According to DFT (r2SCAN), Tl2RhF5 [C2/c] has a unit cell volume (32 atoms) of 545.3 Å³.
At the r2SCAN+U level, TlBa2FeO5 [C2/c, no. 15] shows a unit cell volume (Z = 4) of 605.2 Å³ and a volume per atom of 16.81 Å³.
At the DFT (PBEsol) level, Pb4SnTe5 [R-3m, no. 166] shows a unit cell volume (hexagonal axes) of 989.1 Å³ and a number of atoms in the cell of 30.
According to DFT (r2SCAN), Ag2HgBr2I2 [P1, no. 1] has a unit cell volume of 246.0 Å³, a number of formula units Z of 1 and a volume per atom of 35.14 Å³.
According to PET-OMAD-S (machine-learned potential), CdHg3SSeTe2 [Cm, no. 8] has a unit cell volume of 489.1 Å³ and a number of atoms in the cell of 16.
According to DFT (r2SCAN), Sc6SnP2Se3 [C2/m, no. 12] has a unit cell volume (24 atoms) of 498.5 Å³.
According to mBEEF, MgYNi4 [F-43m, no. 216] has a unit cell volume (24 atoms) of 332.8 Å³ and a volume per atom of 13.87 Å³.
At the DFT (r2SCAN) level, LuMnRhPd [F-43m] shows a unit cell volume (16 atoms) of 269.4 Å³ and a volume per atom of 16.84 Å³.
At the DFT (r2SCAN) level, Hf3TiN2 [Amm2, no. 38] shows a unit cell volume of 175.0 Å³ and a number of formula units Z of 2.
At the r2SCAN+rVV10 level, Mo2Te3 [C2/c] shows a unit cell volume (Z = 12) of 1679 Å³.
At the DFT (r2SCAN) level, CaZn2(PO4)2 [P-1] shows a unit cell volume of 328.9 Å³ and a number of atoms in the cell of 26.
At the Stillinger-Weber (force field) level, Cd3HgZn2Te6 [P3m1, no. 156] shows a unit cell volume of 382.8 Å³ and a number of atoms in the cell of 12.
At the r2SCAN+U level, thortveitite-type Mn2P2O7 shows a unit cell volume of 253.7 Å³, a number of atoms in the cell of 22 and a volume per atom of 11.53 Å³.
According to DFT (r2SCAN), NbVO5 [P42/m] has a unit cell volume of 338.5 Å³ and a number of formula units Z of 4.
At the r2SCAN+U level, ErFe3(BO3)4 [R32, no. 155] shows a unit cell volume (hexagonal axes, Z = 3) of 594.6 Å³.
According to DFT (r2SCAN), La3RuIr2In3 [P-62m, no. 189] has a unit cell volume of 208.9 Å³ and a number of formula units Z of 1.